Calculated properties

MgAlInHfO6 (R3, #146) | MACE-MPA-0 (machine-learned potential) | Voigt–Reuss–Hill shear modulus: 79.12 GPa | isotropic Young's modulus in the Voigt–Reuss–Hill (VRH) scheme: 205.2 GPa | second-order elastic constant C11: 303.7 GPa | second-order elastic constant C12: 130.3 GPa | second-order elastic constant C13: 96.98 GPa | second-order elastic constant C33: 264.6 GPa
ordered Si0.5Ge0.5 (P-4m2, #115) | DFT-PBEsol | Voigt–Reuss–Hill shear modulus: 55.46 GPa | isotropic Young's modulus in the Voigt–Reuss–Hill (VRH) scheme: 135.7 GPa | second-order elastic constant C11: 163.8 GPa | second-order elastic constant C12: 28.20 GPa | second-order elastic constant C13: 53.82 GPa
Ba3Hf2S7 (barium hafnium sulfide) (I4/mmm, #139) | PET-OMat-S (machine-learned potential) | Voigt–Reuss–Hill shear modulus: 32.88 GPa | isotropic Young's modulus in the Voigt–Reuss–Hill (VRH) scheme: 83.85 GPa | second-order elastic constant C11: 127.7 GPa | second-order elastic constant C12: 28.69 GPa | second-order elastic constant C13: 33.65 GPa | second-order elastic constant C33: 112.3 GPa
SbGaO3 (Pm-3m, #221) | MACE-MPA-0 (machine-learned potential) | Voigt–Reuss–Hill shear modulus: 75.86 GPa | isotropic Young's modulus in the Voigt–Reuss–Hill (VRH) scheme: 199.8 GPa | second-order elastic constant C11: 271.1 GPa | second-order elastic constant C12: 136.9 GPa | second-order elastic constant C44: 82.36 GPa | polycrystalline Poisson's ratio ν (Hill average): 0.317